Calculated properties

Formula, Space group, System, Method, Remark, Cleavage energy [J/m2]
Hf3ZrS5Se3, Pm, "sheet, 1 layer", PBE+D3(BJ), -, 0.41
Bi₄S₃Se₃, "Pm, monoclinic", "2D sheet, 2 layers", rVV10, -, 0.59
HfTiSe4, C2/m, "sheet, 2 layers", r²SCAN+D3(BJ), -, 0.39
In3GaSe4, Pm, "sheet, 2 layers", optB88-vdW, -, 0.33
Hf₂ZrS₄Te₂, "C2/m, monoclinic", "2D sheet, 2 layers", r²SCAN+D3(BJ), -, 0.30
molybdite (MoO₃), -, "2D sheet, 2 layers", DFT-LDA, -, 0.41
TaWS₄, "Cm, monoclinic", "2D sheet, 2 layers", PBE+D3(BJ), -, 0.61
Al₂SeS, "R3m, rhombohedral", "2D sheet, 1 layer", PBE+D3(BJ), -, 0.28
ScSbSe₂Te, "R3m, rhombohedral", "2D sheet, 1 layer", MACE-MPA-0+D3(BJ) (machine-learned potential), -, 0.55
Ga₄Te₂SeS, "Cm, monoclinic", "2D sheet, 3 layers", PBE+D3(BJ), -, 0.31
In2Te3, R-3m, "sheet, 3 layers", PBE+D3(BJ), -, 0.56
Sb₂SeTe₂, "R3m, rhombohedral", "2D sheet, 1 layer", PBE+D3(BJ), -, 0.48
SnPtS₄, "P2/m, monoclinic", "2D sheet, 1 layer", PBE+D3(BJ), -, 0.42
YCl, "R3̄m, rhombohedral", "2D sheet, 2 layers", DFT-LDA, doubtful: it includes the strain energy of another functional's geometry, 0.12
VSnS₄, "P2/m, monoclinic", "2D sheet, 1 layer", PBE+D3(BJ), -, 0.45
3R-ZrCl2, R3m, "sheet, 1 layer", PET-OMat-S+D3(BJ) (machine-learned potential), -, 0.31
2H-NbS₂, -, "2D sheet, 5 layers", DFT-LDA, -, 0.27
TiSnS2Se2, P2/m, "sheet, 1 layer", RPBE, doubtful: it includes the strain energy of another functional's geometry, -0.24
In₂SeS, "Cm, monoclinic", "2D sheet, 1 layer", PBE+D3(BJ), -, 0.30
3R-WS2, R3m, "sheet, 3 layers", MACE-MPA-0+D3(BJ) (machine-learned potential), -, 0.49
2H-PbI2, P-3m1, "sheet, 4 layers", PBE+D3(BJ), -, 0.20
BiSbSeTe2, R3m, "sheet, 3 layers", PET-MAD-S 1.6+D3(BJ) (machine-learned potential), -, 0.35
Mg₂ZnCl₆, "C2/m, monoclinic", "2D sheet, 1 layer", PBE+D3(BJ), -, 0.20
1T-TiTe₂, -, "2D sheet, 2 layers", PBE+D3(BJ), -, 0.67
4H-SnS₂, -, "2D sheet, 5 layers", PBE+D3(BJ), -, 0.33
InGaSSe, P3m1, "sheet, 1 layer", PBE+D3(BJ), -, 0.36
HfZr₂SnSe₈, "C2/m, monoclinic", "2D sheet, 1 layer", PBE+D3(BJ), -, 0.40
Sb₂S₃, "Pnma, orthorhombic", "2D sheet, 2 layers", PBE+D3(BJ), -, 0.58
rhombohedral GeSe, R3m, "sheet, 5 layers", rev-vdW-DF2, -, 1.00
WMoO₄, "Cm, monoclinic", "2D sheet, 2 layers", PBE+D3(BJ), -, 0.49
BP, "P6̄m2, hexagonal", "2D sheet, 1 layer", rev-vdW-DF2, -, 0.33
r-BN, -, "2D sheet, 3 layers", DFT-LDA, -, 0.16